With r2SCAN meta-GGA, we obtain for the neutral V_Ga defect (next to 2 As and 2 P) in Ga₄P₃As (P222₁) (32-atom supercell) an average outward movement of the atoms coordinating the defect site of -0.088 angstrom and a maximum host-atom displacement Δr_max of 0.188 angstrom.
With HSE06 hybrid DFT, we obtain for CH₃LaO₇S (P4₃) an electronic contribution to the dielectric constant of 2.70, a refractive index of 1.64, a refractive index anisotropy (Δn) of 0.018, an electronic zero-frequency reflectivity R(0) of 0.059 and an electronic polarizability of 12.2 Å³ per formula unit.